Calculated properties

Calculations on rhombohedral Y$_{2}$CuSe [R$\bar{3}$m] (temperature: 300) with r2SCAN+rVV10 yield a Γ$_{4ph}$/Γ$_{total}$ of heat-carrying phonons at 300 K (r2SCAN, BTE) of 5.2 % and a mean free path above which phonons carry half of the heat at 300 K (Boltzmann transport, r²SCAN) of 17.2 nm.
With r²SCAN, we obtain for tetragonal Ba$_{3}$Sn$_{2}$ [P4/mbm] (temperature: 300) a Γ$_{4ph}$/Γ$_{total}$ of heat-carrying phonons at 300 K (r2SCAN, BTE) of 10.7 % and a mean free path above which phonons carry half of the heat at 300 K (Boltzmann transport, r²SCAN) of 13.0 nm.